Simulation summary

crystal  space group  functional  result
W2SSe3  P3m1  GFN1-xTB (tight binding)  conventional cell volume 109.8 Å³; number of formula units Z 1
tetragonal Cu3Ag2Co2  I4mm  r2SCAN  conventional cell volume (Z = 2) 184.2 Å³; volume per atom 13.16 Å³
monoclinic HfMg2O4  C2/m  MACE-MPA-0+D3(BJ) (machine-learned potential)  conventional cell volume (Z = 2) 180.8 Å³; volume per atom 12.91 Å³
cubic TaK3S4  I-43m  PET-OMat-S (machine-learned potential)  conventional cell volume 486.2 Å³; number of atoms in the cell 16
triclinic Ta2ScYO8  P1  PBEsol  conventional cell volume 138.6 Å³; number of formula units Z 1; volume per atom 11.55 Å³
InGaAl2P4  I-42m  LDA  conventional cell volume (16 atoms) 336.2 Å³
α-elemental tantalum  -  PBE  conventional cell volume 36.58 Å³; number of atoms in the cell 2
tetragonal Al4Co3Ru  P4/mmm  mBEEF  conventional cell volume 93.43 Å³; number of atoms in the cell 8
tetragonal AlMg2CuSe4  I-42m  r2SCAN  conventional cell volume 382.2 Å³; number of formula units Z 2
Be2Zn5Hg3Te10  Pm  PBEsol  conventional cell volume 572.6 Å³; number of atoms in the cell 20
rhombohedral Ca3BaSi8  R32  HISS  conventional cell volume (hexagonal axes) 803.1 Å³; number of atoms in the cell 36
cubic AlAg4Sc  F-43m  r2SCAN  conventional cell volume 444.4 Å³; number of atoms in the cell 24
BaAu2Ga  R-3m  LDA  conventional cell volume (hexagonal axes, 12 atoms) 292.4 Å³; volume per atom 24.36 Å³
Ti8Mn3Ag  P4/mmm  HSE12s  conventional cell volume (Z = 1) 183.1 Å³
triclinic AuTb3O6  P-1  r2SCAN  conventional cell volume (10 atoms) 137.1 Å³
trigonal Ge3Si5  P3m1  PBEsol  conventional cell volume (8 atoms) 168.6 Å³